Computed values

With r2SCAN+rVV10 with independent particles and r2SCAN+rVV10's gap, at 2000 nm, we obtain for CsHgScSe3 (Cmcm) (gap: own, wavelength: 2000, thickness: 500) a refractive index at 2000 nm (for photon energies below the direct gap) of 2.70 and a Δn at 2000 nm (for hν < direct Eg) of 0.396.

Calculations on CsYHgTe3 (Cmcm) (gap: own, wavelength: 2000, thickness: 500) with r2SCAN+rVV10 with independent particles and r2SCAN+rVV10's gap, at 2000 nm yield a refractive index at 2000 nm (for photon energies below the direct gap) of 2.82 and a Δn at 2000 nm (for hν < direct Eg) of 0.311.